DFT results

Crystal, Symmetry, Theory, Remark, Average altermagnetic spin splitting (HSE06) [eV]
KCuF4, I4/mcm, a test of r2SCAN's magnetic order (no splitting calculated), -, 0.000
CaMnO3, I4/mcm, a test of r2SCAN+U's magnetic order (no splitting calculated), -, 0.000
double perovskite RuLa2NaO6, -, a study of an altermagnet's splitting in HSE06 (with r2SCAN's k-mesh correction), from a coarse k-mesh, 0.025
MnOF, Pmn21, a test of r2SCAN+U's magnetic order (no splitting calculated), -, 0.000